r²SCAN gives FeGa<sub>2</sub>MgRh<sub>4</sub> in P4/mmm, no. 123 a volume of 13.6 Å³/atom.

r²SCAN predicts that PdPtZr<sub>2</sub> in P2<sub>1</sub>/m, no. 11 (cell parameters taken from Zr<sub>2</sub>PtNi) (remark: doubtful) has a density of states within about 0.2 eV of the Fermi level of 0.422 states/eV per atom.

r²SCAN gives Fe<sub>6</sub>HfSn<sub>6</sub> in P6/mmm, no. 191 a shear modulus of 65 GPa and a Young's modulus of 164 GPa.

r2SCAN+rVV10 predicts that Ce<sub>2</sub>S<sub>6</sub>ScTl<sub>3</sub> in C2/m, no. 12 has a cohesive energy of 4.84 eV/atom, a density of 5.94 g/cm³ and a formation energy with spin-orbit coupling of -1.595 eV/atom.

r²SCAN gives Ac<sub>2</sub>CuIrO<sub>8</sub> in P-1, no. 2 a nearest neighbours (Cu–O) of 1.80 Å, a nearest neighbours (Ir–O) of 1.89 Å and a nearest neighbours (Ac–O) of 2.45 Å.

HSE06 + SOC gives electron carriers in BaO<sub>16</sub>Ta<sub>6</sub> in Amm2, no. 38 a highest power factor over relaxation time (300 K) of 10 ×10¹⁰ W/(m K² s), a highest power factor over relaxation time (600 K) of 24 ×10¹⁰ W/(m K² s) and a highest power factor over relaxation time (900 K) of 40 ×10¹⁰ W/(m K² s).

PBEsol gives Zr2NbCTe in Cmcm a formation energy of -0.74 eV/atom.

r²SCAN gives Ga<sub>2</sub>MgRh<sub>4</sub>Sc in P4/mmm, no. 123 a permittivity at 633 nm (ε1) of 4.0 and a permittivity at 633 nm (ε2) of 20.

r²SCAN gives MoSeTe in Cm, no. 8 (ε<sub>biax</sub> = -1.5% in the (100) plane) a computed smallest direct gap of 0.994 eV.

r²SCAN predicts that NiPt12Ga3 in P4/mmm has a states at Fermi level with spin-orbit coupling of 0.90 per eV per atom.

r2SCAN+rVV10 with HSE06 band edges gives La<sub>2</sub>O<sub>3</sub>(110) (Ia-3)/Sc<sub>2</sub>Se<sub>3</sub>(001) (Fddd) a valence offset (film less substrate) of -1.74 eV and a conduction offset (film less substrate) of 1.92 eV.

r²SCAN gives Ti5Ga2As in Amm2 an elastic constant (C44) of 75.4 GPa, an elastic constant (C55) of 82.6 GPa and an elastic constant (C66) of 82.1 GPa.